Computed values

We ran r²SCAN on SrGe₆N₈ [Imm2] (remark: signs depend on the cell's orientation) and found that its purely electronic Pockels coefficient r23 is -0.50 pm/V, its purely electronic Pockels coefficient r13 is -0.21 pm/V, its purely electronic Pockels coefficient r42 is -0.51 pm/V, its purely electronic Pockels coefficient r33 is 1.34 pm/V and its purely electronic Pockels coefficient r51 is -0.20 pm/V.

When Li₂TeO₄ (lithium tellurate) [P4₁22] is calculated with r²SCAN (remark: signs depend on the cell's orientation), the purely electronic Pockels coefficient r41 is 0.00 pm/V.

When ZnSiAsP [Cc] is calculated with r²SCAN (remark: signs depend on the cell's orientation), the purely electronic Pockels coefficient r23 is -2.57 pm/V, the purely electronic Pockels coefficient r13 is 2.56 pm/V, the purely electronic Pockels coefficient r42 is -2.53 pm/V, the purely electronic Pockels coefficient r51 is 2.53 pm/V, the purely electronic Pockels coefficient r11 is -0.44 pm/V and the purely electronic Pockels coefficient r21 is 0.08 pm/V.

We ran r²SCAN on Ba₅(BO₃)₃Br [C222₁] (remark: signs depend on the cell's orientation) and found that its purely electronic Pockels coefficient r52 is -0.29 pm/V, its purely electronic Pockels coefficient r41 is -0.30 pm/V and its purely electronic Pockels coefficient r63 is -0.29 pm/V.

When NaSb3F10 [P63] is calculated with r²SCAN (remark: signs depend on the cell's orientation), the purely electronic Pockels coefficient r33 is -0.29 pm/V, the purely electronic Pockels coefficient r51 is 0.13 pm/V, the purely electronic Pockels coefficient r41 is 0.00 pm/V and the purely electronic Pockels coefficient r13 is 0.11 pm/V.

When ordered Mg₀.₅Cd₀.₅Te [P3m1] is calculated with r²SCAN and r²SCAN+rVV10 (remark: signs depend on the cell's orientation), the purely electronic Pockels coefficient r33 is 2.99 pm/V, the purely electronic Pockels coefficient r22 is 1.64 pm/V, the purely electronic Pockels coefficient r13 is -1.35 pm/V and the purely electronic Pockels coefficient r51 is -1.35 pm/V.

We ran r²SCAN on ZnSiN₂ (zinc silicon nitride) [I4̄2d] (remark: signs depend on the cell's orientation) and found that its purely electronic Pockels coefficient r41 is -0.53 pm/V.

When ZnGaON [Pmc21] is calculated with r²SCAN (remark: signs depend on the cell's orientation), the purely electronic Pockels coefficient r13 is 2.56 pm/V, the purely electronic Pockels coefficient r51 is 2.53 pm/V, the purely electronic Pockels coefficient r33 is 0.98 pm/V, the purely electronic Pockels coefficient r23 is 0.43 pm/V and the purely electronic Pockels coefficient r42 is 0.42 pm/V.

We ran r²SCAN and r²SCAN+rVV10 on rhombohedral CsGeBr3 [R3m] (remark: signs depend on the cell's orientation) and found that its purely electronic Pockels coefficient r51 is -2.68 pm/V, its purely electronic Pockels coefficient r33 is -4.44 pm/V, its purely electronic Pockels coefficient r22 is 1.19 pm/V and its purely electronic Pockels coefficient r13 is -2.62 pm/V.

We ran r²SCAN and r²SCAN+rVV10 on ordered ZnTe₀.₅Se₀.₅ [Cm] (remark: signs depend on the cell's orientation) and found that its purely electronic Pockels coefficient r11 is -2.99 pm/V, its purely electronic Pockels coefficient r23 is 2.38 pm/V, its purely electronic Pockels coefficient r42 is 2.39 pm/V, its purely electronic Pockels coefficient r53 is 1.70 pm/V, its purely electronic Pockels coefficient r31 is 1.71 pm/V and its purely electronic Pockels coefficient r33 is -1.36 pm/V.

When Ag₂CdSiSe₂S₂ [Fmm2] is calculated with r²SCAN (remark: signs depend on the cell's orientation), the purely electronic Pockels coefficient r51 is 0.77 pm/V, the purely electronic Pockels coefficient r23 is -1.51 pm/V, the purely electronic Pockels coefficient r42 is -1.54 pm/V, the purely electronic Pockels coefficient r13 is 0.81 pm/V and the purely electronic Pockels coefficient r33 is -0.22 pm/V.

When metanatrolite (Na2Al2Si3O10) [C2] is calculated with r²SCAN (remark: signs depend on the cell's orientation), the purely electronic Pockels coefficient r12 is -0.08 pm/V, the purely electronic Pockels coefficient r52 is 0.06 pm/V, the purely electronic Pockels coefficient r61 is -0.07 pm/V, the purely electronic Pockels coefficient r41 is 0.06 pm/V, the purely electronic Pockels coefficient r43 is 0.03 pm/V and the purely electronic Pockels coefficient r63 is 0.06 pm/V.

When MgP2 [P43212] is calculated with r²SCAN (remark: signs depend on the cell's orientation), the purely electronic Pockels coefficient r41 is 0.00 pm/V.

When AgBC₄N₄ (silver tetracyanoborate) [P4̄3m] is calculated with r²SCAN (remark: signs depend on the cell's orientation), the purely electronic Pockels coefficient r41 is 3.71 pm/V.

We ran r²SCAN on CsLaP₄O₁₂ [P2₁] (remark: signs depend on the cell's orientation) and found that its purely electronic Pockels coefficient r43 is 0.11 pm/V, its purely electronic Pockels coefficient r32 is 0.11 pm/V, its purely electronic Pockels coefficient r12 is -0.06 pm/V, its purely electronic Pockels coefficient r41 is -0.02 pm/V, its purely electronic Pockels coefficient r22 is -0.26 pm/V and its purely electronic Pockels coefficient r63 is -0.02 pm/V.

We ran r²SCAN on Hf7ZrO16 [I-4m2] (remark: signs depend on the cell's orientation) and found that its purely electronic Pockels coefficient r51 is 0.04 pm/V and its purely electronic Pockels coefficient r13 is 0.04 pm/V.

We ran r²SCAN and r²SCAN+rVV10 on Li3VO4·8H2O [P1] (remark: signs depend on the cell's orientation) and found that its purely electronic Pockels coefficient r32 is -0.71 pm/V, its purely electronic Pockels coefficient r43 is -0.69 pm/V, its purely electronic Pockels coefficient r11 is -0.65 pm/V, its purely electronic Pockels coefficient r22 is 0.67 pm/V, its purely electronic Pockels coefficient r62 is 0.49 pm/V and its purely electronic Pockels coefficient r21 is 0.49 pm/V.

When BiScIn₂O₆ [R3] is calculated with r²SCAN (remark: signs depend on the cell's orientation), the purely electronic Pockels coefficient r13 is -0.14 pm/V, the purely electronic Pockels coefficient r33 is 0.15 pm/V, the purely electronic Pockels coefficient r22 is 0.05 pm/V, the purely electronic Pockels coefficient r11 is 0.12 pm/V, the purely electronic Pockels coefficient r51 is -0.14 pm/V and the purely electronic Pockels coefficient r41 is 0.00 pm/V.

We ran r²SCAN and r²SCAN+rVV10 on CuZn₂AlTe₄ [I4̄2m] (remark: signs depend on the cell's orientation) and found that its purely electronic Pockels coefficient r41 is -2.73 pm/V and its purely electronic Pockels coefficient r63 is -2.72 pm/V.

When TeSe₂ [C2] is calculated with r²SCAN and r²SCAN+rVV10 (remark: signs depend on the cell's orientation), the purely electronic Pockels coefficient r22 is -8.86 pm/V, the purely electronic Pockels coefficient r61 is 6.79 pm/V, the purely electronic Pockels coefficient r12 is 6.22 pm/V, the purely electronic Pockels coefficient r63 is 1.79 pm/V, the purely electronic Pockels coefficient r32 is -0.50 pm/V and the purely electronic Pockels coefficient r43 is -0.70 pm/V.

When Ge₂OF₄ [Cc] is calculated with r²SCAN and r²SCAN+rVV10 (remark: signs depend on the cell's orientation), the purely electronic Pockels coefficient r33 is -0.24 pm/V, the purely electronic Pockels coefficient r11 is -0.22 pm/V, the purely electronic Pockels coefficient r62 is 0.48 pm/V, the purely electronic Pockels coefficient r53 is -0.07 pm/V, the purely electronic Pockels coefficient r13 is 0.71 pm/V and the purely electronic Pockels coefficient r42 is -0.06 pm/V.

We ran r²SCAN and r²SCAN+rVV10 on WMo2S6 [P-6m2] (remark: signs depend on the cell's orientation) and found that its purely electronic Pockels coefficient r22 is 0.14 pm/V.

We ran r²SCAN on Li₇NbO₆ [R3] (remark: signs depend on the cell's orientation) and found that its purely electronic Pockels coefficient r22 is 0.50 pm/V, its purely electronic Pockels coefficient r33 is 0.02 pm/V, its purely electronic Pockels coefficient r51 is -0.04 pm/V, its purely electronic Pockels coefficient r41 is 0.00 pm/V, its purely electronic Pockels coefficient r11 is 0.02 pm/V and its purely electronic Pockels coefficient r13 is -0.04 pm/V.

When HgBeS₂ [I4̄2d] is calculated with r²SCAN (remark: signs depend on the cell's orientation), the purely electronic Pockels coefficient r63 is -2.24 pm/V and the purely electronic Pockels coefficient r41 is -2.53 pm/V.

We ran r²SCAN on TiNb(PO4)3 [R3c] (remark: signs depend on the cell's orientation) and found that its purely electronic Pockels coefficient r51 is 0.01 pm/V, its purely electronic Pockels coefficient r13 is 0.01 pm/V, its purely electronic Pockels coefficient r22 is -0.03 pm/V and its purely electronic Pockels coefficient r33 is 0.26 pm/V.

We ran r²SCAN on In₂AlN₃ [Cmc2₁] (remark: signs depend on the cell's orientation) and found that its purely electronic Pockels coefficient r33 is -0.57 pm/V, its purely electronic Pockels coefficient r13 is 0.25 pm/V, its purely electronic Pockels coefficient r51 is 0.25 pm/V, its purely electronic Pockels coefficient r23 is -0.19 pm/V and its purely electronic Pockels coefficient r42 is -0.18 pm/V.

When ordered In₀.₅Al₀.₅N [I4̄2d] is calculated with r²SCAN (remark: signs depend on the cell's orientation), the purely electronic Pockels coefficient r41 is -0.18 pm/V and the purely electronic Pockels coefficient r63 is -0.18 pm/V.

We ran r²SCAN and r²SCAN+rVV10 on In₂Te₂Se [Cc] (remark: signs depend on the cell's orientation) and found that its purely electronic Pockels coefficient r33 is -8.63 pm/V, its purely electronic Pockels coefficient r23 is 2.32 pm/V, its purely electronic Pockels coefficient r21 is -4.41 pm/V, its purely electronic Pockels coefficient r62 is -4.20 pm/V, its purely electronic Pockels coefficient r13 is 2.22 pm/V and its purely electronic Pockels coefficient r11 is 2.82 pm/V.

We ran r²SCAN on ordered Sc₀.₁₂₅Al₀.₈₇₅N [Cm] (remark: signs depend on the cell's orientation) and found that its purely electronic Pockels coefficient r11 is 0.13 pm/V, its purely electronic Pockels coefficient r23 is -0.62 pm/V, its purely electronic Pockels coefficient r42 is -0.62 pm/V, its purely electronic Pockels coefficient r33 is 0.60 pm/V, its purely electronic Pockels coefficient r21 is 0.38 pm/V and its purely electronic Pockels coefficient r31 is 0.39 pm/V.